SrZnGa (Imm2, #44) by r2SCAN → conventional cell volume (Z = 4) 282.1 Å³
CrB-type YSi (Cmcm) by PET-MAD-S 1.6 (machine-learned potential) → conventional cell volume (8 atoms) 174.0 Å³
NaSbTe2 (R-3m, #166) by r2SCAN → cell volume (hexagonal axes, 12 atoms) 381.4 Å³
NaTa2O6 (Fd-3m, #227) by PBE → unit cell volume (Z = 8) 1171 Å³
Zn2Sn2S3Se (Cm, #8) by PBEsol → conventional cell volume 394.5 Å³, number of formula units Z 2
anti-rutile dititanium nitride by r²SCAN+D3(BJ) → volume of the conventional unit cell 72.56 Å³, number of atoms in the cell 6
CuNi4O5 (C2/m, #12) by r²SCAN+U → volume of the unit cell 184.4 Å³, number of formula units Z 2
AuInTe2 (P3m1, #156) by PBEsol → unit cell volume (Z = 1) 131.4 Å³
PtAg3Cu4 (Pmm2, #25) by PBEsol → unit cell volume (8 atoms) 110.8 Å³, volume per atom 13.85 Å³
La3Fe6SiGe2 (C2/m, #12) by PET-OMat-S (machine-learned potential) → unit-cell volume (Z = 2) 455.7 Å³, volume per atom 18.99 Å³
alpha-As2Te3 (C2/m) by optB88-vdW → unit cell volume (20 atoms) 597.0 Å³
KrF3 (P21/c, #14) by PET-MAD-S 1.6+D3(BJ) (machine-learned potential) → conventional cell volume (16 atoms) 268.9 Å³, volume per atom 16.81 Å³
Dy2Ni2Te (P-6m2, #187) by r2SCAN → unit cell volume (5 atoms) 113.2 Å³, volume per atom 22.65 Å³
KTl2PuF6 (P-1, #2) by r²SCAN+U → unit-cell volume (Z = 1) 205.7 Å³
1T-vanadium disulfide by rVV10 → cell volume V (3 atoms) 53.00 Å³
CdI2-type hafnium diselenide by r²SCAN+D3(BJ) → volume of the conventional unit cell 75.65 Å³, number of formula units Z 1
LiAl3 (Cmmm, #65) by r²SCAN+SOC → unit-cell volume (8 atoms) 129.0 Å³, volume per atom 16.12 Å³
InIrLi2 (I4/mmm, #139) by SG4 → unit-cell volume (8 atoms) 118.7 Å³
CaCoF6 (R-3) by r²SCAN+U+rVV10 → volume of the conventional unit cell (hexagonal axes, 24 atoms) 301.0 Å³, volume per atom 12.54 Å³
vanadium pentoxide (I4/mmm, #139) by PBE → unit-cell volume 218.6 Å³, number of atoms in the cell 14
Ge4Si5O18 (C2) by r2SCAN → unit cell volume 704.2 Å³, number of atoms in the cell 54
In3NAsSb (Cm) by PBEsol → unit-cell volume (12 atoms) 304.5 Å³
CsCl-type cesium iodide (Pm-3m, #221) by r2SCAN → volume of the unit cell (2 atoms) 98.21 Å³, volume per atom 49.11 Å³
ordered GaAs0.8Sb0.2 (R3m, #160) by PBEsol → conventional cell volume (hexagonal axes) 733.4 Å³, number of atoms in the cell 30